Computed values

With r2SCAN meta-GGA, we obtain for BaSrPtAu (P3m1, No. 156) a density of states at the Fermi energy including spin-orbit interaction of 0.44 per eV per atom.
Calculations on BaAgAuBi2 (P21/m, No. 11) with r2SCAN+rVV10 yield a density of states at the Fermi energy including spin-orbit interaction of 0.33 per eV per atom.
Calculations on Er3Cu4Sn4 (C2/m, No. 12) with r2SCAN meta-GGA yield a density of states at the Fermi energy including spin-orbit interaction of 0.21 per eV per atom.
With r2SCAN meta-GGA, we obtain for Zr5Fe4Au (P4/mmm, No. 123) a density of states at the Fermi energy including spin-orbit interaction of 0.74 per eV per atom.
Calculations on La4BiTe3 (I4/mmm) with r2SCAN+rVV10 yield a density of states at the Fermi energy including spin-orbit interaction of 0.58 per eV per atom.
Calculations on HfMo3Fe8 (P3m1, No. 156) with r2SCAN meta-GGA yield a density of states at the Fermi energy including spin-orbit interaction of 0.65 per eV per atom.
Calculations on La2MnIr4Si3 (P-4m2, No. 115) with r2SCAN meta-GGA yield a density of states at the Fermi energy including spin-orbit interaction of 0.52 per eV per atom and a cohesive energy per atom with spin-orbit coupling (SOC) of 6.05 eV atom⁻¹.
Calculations on FeRhPtCu (F-43m) with r2SCAN meta-GGA yield a density of states at the Fermi energy including spin-orbit interaction of 0.29 per eV per atom and a cohesive energy per atom with spin-orbit coupling (SOC) of 4.95 eV atom⁻¹.
With r2SCAN meta-GGA, we obtain for Zr5FeSn3 (P63/mcm, No. 193) a density of states at the Fermi energy including spin-orbit interaction of 0.60 per eV per atom.
With r2SCAN+rVV10, we obtain for Ba4Bi3 (I-43d, No. 220) a density of states at the Fermi energy including spin-orbit interaction of 0.56 per eV per atom.
Calculations on U2ScB6C3 (P6/mmm, No. 191) with r2SCAN meta-GGA yield a density of states at the Fermi energy including spin-orbit interaction of 0.40 per eV per atom.
Calculations on Ca2AuGa4Al3 (P-4m2, No. 115) with r2SCAN meta-GGA yield a density of states at the Fermi energy including spin-orbit interaction of 0.22 per eV per atom.